DFT results

We ran r2SCAN on the (0001) Hf₃Zr₂Pb₂B₈ surface in P6̄m2, #187 and found that its surface energy σ is 0.24 J/m².

We ran r2SCAN on the (101̄0) CaNd₅Mg₃ surface in P6₃/mcm, #193 and found that its surface energy σ is 0.80 J/m².

We ran r2SCAN on the (312) surface of Zn4BeS5 in I-4 and found that its surface energy σ is 0.57 J/m².

We ran r2SCAN+rVV10 on the (100) zinc blende InSb surface in F4̄3m, #216 (top layer a half layer of In, then Sb) and found that its surface energy σ is 0.67 J/m².